First-principles data

Sn2Ir4Cu3 (space group P-3m1, #164) was studied in MACE-MPA-0 (machine-learned potential), where its unit-cell volume (9 atoms) equals 134.4 Å³. Within EAM (force field), Ta5TiWCo5 (space group Cm) (remark: not the ground state) is found to have a unit-cell volume of 355.1 Å³ and a number of formula units Z of 2. Ga3InO6 (space group Cm, #8) was studied in DFT (PBE), where its unit-cell volume equals 238.4 Å³ and its number of atoms in the cell equals 20. Within PET-OMat-S (machine-learned potential), SnGaCuSe4 (space group I-4, #82) is found to have a unit-cell volume of 363.2 Å³ and a number of formula units Z of 2. GaMn2C MAX phase (space group P6_3/mmc, #194) was studied in HSE06 hybrid DFT, where its unit-cell volume (8 atoms) equals 96.23 Å³ and its volume per atom equals 12.03 Å³. RbLiCrO4 (space group P31c) was studied in r2SCAN meta-GGA, where its unit-cell volume (Z = 2) equals 230.1 Å³. Within DFT (PBEsol), GaAl2ScO6 (space group R3, #146) is found to have a unit-cell volume (hexagonal axes) of 287.6 Å³, a number of atoms in the cell of 30 and a volume per atom of 9.588 Å³. Within r2SCAN meta-GGA, EuGdAlO4 (space group I4mm) is found to have a unit-cell volume (Z = 2) of 166.7 Å³.